DFT results

r²SCAN gives Bi2TcO5 (C2/m) a theoretical density of 8.39 g/cc, a decomposition energy ΔEd (compound minus competing phases) of 21 meV per atom and a cohesive energy of the solid of 4.55 eV/atom.
r²SCAN gives hexagonal NaIn2 (#194) a theoretical density of 5.28 g/cc, a decomposition energy ΔEd (compound minus competing phases) of -28 meV per atom, a cohesive energy of the solid of 2.19 eV/atom and a total density of states (TDOS) at EF of 0.35 per eV per atom.
r²SCAN predicts that NdBi2AuO4 (P4/mmm) has a theoretical density of 9.73 g/cc and a decomposition energy ΔEd (compound minus competing phases) of 76 meV per atom.
PBEsol predicts that orthorhombic IrZn2 (#63) has a theoretical density of 13.27 g/cc and a total density of states (TDOS) at EF of 0.21 per eV per atom.
r²SCAN predicts that monoclinic FeRuO4 (#13) has a theoretical density of 6.00 g/cc, a decomposition energy ΔEd (compound minus competing phases) of -36 meV per atom, a cohesive energy of the solid of 5.06 eV/atom and a total density of states (TDOS) at EF of 0.02 per eV per atom.
r²SCAN+rVV10 gives KNiTeO6 (P312) a theoretical density of 4.16 g/cc, a decomposition energy ΔEd (compound minus competing phases) of 122 meV per atom, a cohesive energy of the solid of 3.91 eV/atom and a total density of states (TDOS) at EF of 0.35 per eV per atom.
r²SCAN gives orthorhombic Na5TlO4 (#18) a theoretical density of 4.32 g/cc, a decomposition energy ΔEd (compound minus competing phases) of 24 meV per atom and a cohesive energy of the solid of 3.20 eV/atom.
r²SCAN+rVV10 predicts that MgIn2Se4 (P21/m) has a theoretical density of 4.93 g/cc, a decomposition energy ΔEd (compound minus competing phases) of 25 meV per atom and a cohesive energy of the solid of 3.45 eV/atom.
PBE predicts that cubic TmPt2 (#227) has a theoretical density of 16.63 g/cc, a decomposition energy ΔEd (compound minus competing phases) of 52 meV per atom and a total density of states (TDOS) at EF of 0.63 per eV per atom.
r²SCAN gives TlPaF6 (Cmme) a theoretical density of 6.35 g/cc and a cohesive energy of the solid of 5.31 eV/atom.
PBE gives orthorhombic RhSn4 (#59) a theoretical density of 7.62 g/cc, a decomposition energy ΔEd (compound minus competing phases) of 57 meV per atom, a cohesive energy of the solid of 3.88 eV/atom and a total density of states (TDOS) at EF of 0.47 per eV per atom.
r²SCAN predicts that tetragonal Ag2CuSbTe4 (#121) has a theoretical density of 6.04 g/cc, a decomposition energy ΔEd (compound minus competing phases) of 43 meV per atom, a cohesive energy of the solid of 2.71 eV/atom and a total density of states (TDOS) at EF of 0.33 per eV per atom.